Calculated properties

Calculations on the (01-1) surface of Ca4ZrN4 in P-1 (ending in Ca over N and Ca) with r2SCAN yield a computed surface band gap of 1.10 eV.

With PBEsol, we obtain for La2Ir2Pt2P3 (lanthanum iridium platinum phosphide) in I-4m2, no. 119 a formation enthalpy of -1.18 eV per atom.

With r2SCAN+U, we obtain for CsCuO in I4/mmm an elastic shear modulus of 10 GPa and a tensile modulus of 26 GPa.

With OFR2, we obtain for a neutral Ca vacancy (next to 9 Ca and 3 Mg) in Ca5Mg in P-62m (36-atom cell) an electronic density of states near the Fermi level (within about 0.4 eV) of 1.085 states/eV per atom.

With HSE06, we obtain for CsPSSe2 in Immm, no. 71 (+1.6% uniaxial strain along [100]) a computed lowest direct band-gap energy E_dir of 2.462 eV, a strain energy E_s of 0.493 meV/atom and a uniaxial stress (+ tensile, − compressive) of 0.265 GPa.

With r2SCAN, we obtain for a (001) slab of Cs2WO3(SeO3) in Pnma, no. 62 a surface ionization energy of 5.62 eV.

With r2SCAN, we obtain for wolframite-type ScTaO4 in P2/c (at 600 K) a median free path of the heat carriers of 16 nm, a thermal-conductivity-weighted median phonon group velocity of 2.9 km s⁻¹ and a median relaxation time of heat-carrying phonons of 5.3 ps.

Calculations on Sc2ZrGaC (scandium zirconium gallium carbide) in P4/mmm, no. 123 with r2SCAN yield an electronic density of states near the Fermi level (within about 0.2 eV) of 0.376 states/eV per atom, a direction-averaged Drude plasma frequency of 3.185 eV, an in-plane Drude plasma frequency of 2.904 eV, an ω_p ∥ c of 3.683 eV, a bulk resistivity × MFP, directional mean of 21.07 10⁻¹⁶ Ω m² and a product of resistivity and electron mean free path in the ab plane of 24.66 10⁻¹⁶ Ω m².

With PBEsol+D4, we obtain for Al2GaBAs4 in Pmm2, no. 25 (remark: doubtful) a m_e* of 0.21 m_0.

Calculations on the Rh-Cu-Ga compound Rh3CuGa2 in P-3m1, no. 164 with PET-OMat-S (machine-learned potential) yield a bulk elastic modulus of 184 GPa.

Calculations on Fr2GeCl4 in I4/mmm with PBEsol yield a lowest zone-center optical phonon frequency (negative if imaginary) of -106.0 cm-1, a mean electronic dielectric constant ε_∞ of 4.274 and a directionally averaged long-wavelength refractive index of 2.067.

Calculations on KCu4F8 (potassium copper fluoride) in C2/m, no. 12 with r2SCAN yield an atomic volume of 16.6 A^3/atom.